DFT results

Cs3B6H12Se4Br (P63mc), vacant bromine site / DD-RSH-CAM (remark: further charges may be stable) / transition level above valence band (+1/0) 5.22 eV / transition level below conduction band (+1/0) 1.91 eV
InAlN2 (Pmc21), excess electron self-trapped as a small polaron / DFT (r2SCAN) (remark: no self-trapped carrier was found) / trapping energy 0.00 eV
BaNi2V2O8 (R-3), at 300 K / r2SCAN+U / lattice thermal conductivity within one 100 nm grain (a) 3.5 W/(m K) / lattice thermal conductivity within one 100 nm grain (b) 3.5 W/(m K) / lattice thermal conductivity within one 100 nm grain (c) 1.5 W/(m K)
TaTiCo2 (P4/mmm), -4.5% uniaxial strain along [001] / DFT (LDA) / density of states within about 0.2 eV of the Fermi level 1.179 states/eV per atom / mean Fermi velocity 3.417 10⁵ m/s
Tl2CdZnF6 (P4/mmm), at 4 GPa / DFT (PBEsol) / volume 15 Å³/atom
glassy (SnO2)0.815(In2O3)0.087(ZnO)0.098 / r2SCAN+rVV10 (remark: a learned potential made the glass) / harmonic heat capacity (100 K) 0.160 J/(g K) / harmonic heat capacity (150 K) 0.238 J/(g K) / harmonic heat capacity (200 K) 0.298 J/(g K) / harmonic heat capacity (250 K) 0.344 J/(g K) / harmonic heat capacity (300 K) 0.377 J/(g K) / harmonic heat capacity (400 K) 0.419 J/(g K)
CaIrIn4 (Pmma) / r2SCAN with spin–orbit coupling (remark: The undoped crystal's own electrons and holes change the coefficient by 10 μV/K or more up to 10²¹ per cm³ at 300 K, up to 10²¹ at 600 K and up to 10²¹ at 900 K, and the second set's often at heavier doping and lower temperature too. Those values, of which some even have their sign reversed, hang on the overlap, and on giving electrons and holes the same relaxation time. HSE06 gives these bands no gap) / undoped Seebeck coefficient with scattering by density of states (300 K) -8 μV/K / undoped Seebeck coefficient with scattering by density of states (600 K) -17 μV/K / undoped Seebeck coefficient with scattering by density of states (900 K) -23 μV/K
MgZr2Al (P4/mmm) / BEEF-vdW (remark: without LO-TO splitting) / highest zone-center phonon 312 cm-1
Nb2Au (I4/mmm) / DFT (r2SCAN) / mean Bader basin volume (Nb) 16.4 Å³ / mean Bader basin volume (Au) 20.0 Å³
Sr3Pt8Bi (R3m) / DFT (r2SCAN) / reflectance (450 nm) 53 % / reflectance (550 nm) 51 % / reflectance (633 nm) 53 % / reflectance (650 nm) 54 %
MgZr2C (P63/mmc) / r2SCAN-L / formation energy -0.5 eV/atom
BaMg5Bi4 (P-3m1) / r2SCAN and r2SCAN+rVV10 / highest polar longitudinal frequency 242 cm-1